Computed values

Compound & Method & Active dopant concentration at the surface [10¹⁹ cm⁻³] \\
\hline
silicon with an initial As concentration of 3×10²⁰ cm⁻³ in the top 33 nm and 5×10¹⁸ cm⁻³ background B, after 0.0056 s of diffusion at 1250 °C and 5 times the interstitial level & r²SCAN solubility by mass action in a pair-diffusion simulation & 22.2 \\